| crystal | space group | theory | bulk modulus [GPa] | observed |
|---|---|---|---|---|
| Br | I4/mmm | rVV10 | 28 | Br (solid, Cmce): bulk modulus 14.3 GPa |
| PbCo$_{7}$F$_{16}$ | C2 | r2SCAN+U | 88 | - |